Calculated properties

1. Lu2VO5 (space group Pnma): PET-OMat, harmonic, at constant volume, on a structure that the potential relaxed and DFT didn't constant-volume heat capacity CV at 298 K (MLIP, harmonic approximation) 155.2 J/(mol K)
2. orthorhombic AlSi (space group Pmma, No. 51): PET-MAD, harmonic, at constant volume, on a structure that the potential relaxed and DFT didn't constant-volume heat capacity CV at 298 K (MLIP, harmonic approximation) 42.6 J/(mol K)
3. YMg9 (space group P-6m2), element: Y: a learned potential, harmonic, at constant volume, on a structure that the potential relaxed and DFT didn't constant-volume heat capacity CV at 298 K (MLIP, harmonic approximation) 237 J/(mol K)
4. CaAlB3O7 (space group Cmme): a learned potential, harmonic, at constant volume, without any electrons' part, on a structure that the potential relaxed and DFT didn't constant-volume heat capacity CV at 298 K (MLIP, harmonic approximation) 161 J/(mol K)
5. monoclinic TiTa3N6 (space group C2, No. 5): PET-MAD, harmonic, at constant volume, on a structure that the potential relaxed and DFT didn't constant-volume heat capacity CV at 298 K (MLIP, harmonic approximation) 191 J/(mol K)
6. orthorhombic Mn3CoSb5 (space group Cmc2_1, No. 36): PET-OMat, harmonic, at constant volume, on a structure that the potential relaxed and DFT didn't constant-volume heat capacity CV at 298 K (MLIP, harmonic approximation) 215.1 J/(mol K)
7. Sr2YAlO5 (space group P21/c): PET-MAD, harmonic, at constant volume, on a structure that the potential relaxed and DFT didn't constant-volume heat capacity CV at 298 K (MLIP, harmonic approximation) 179.1 J/(mol K)
8. monoclinic K3Pb5ThF17 (space group Pm, No. 6), element: F: PET-MAD, harmonic, at constant volume, on a structure that the potential relaxed and DFT didn't constant-volume heat capacity CV at 298 K (MLIP, harmonic approximation) 601 J/(mol K)
9. tetragonal Si2OS3 (space group P-4n2, No. 118): a learned potential, harmonic, at constant volume, without any electrons' part, on a structure that the potential relaxed and DFT didn't constant-volume heat capacity CV at 298 K (MLIP, harmonic approximation) 111.6 J/(mol K)
10. orthorhombic HoTi3Sn (space group Pmma, No. 51): PET-OMat, harmonic, at constant volume, on a structure that the potential relaxed and DFT didn't constant-volume heat capacity CV at 298 K (MLIP, harmonic approximation) 118.5 J/(mol K)
11. monoclinic La4Ga2Sn5 (space group P2/m, No. 10): a learned potential, harmonic, at constant volume, without any electrons' part, on a structure that the potential relaxed and DFT didn't constant-volume heat capacity CV at 298 K (MLIP, harmonic approximation) 267 J/(mol K)
12. Bi(IO3)(SO4) (space group P21/c): a learned potential, harmonic, at constant volume, without any electrons' part, on a structure that the potential relaxed and DFT didn't constant-volume heat capacity CV at 298 K (MLIP, harmonic approximation) 175 J/(mol K)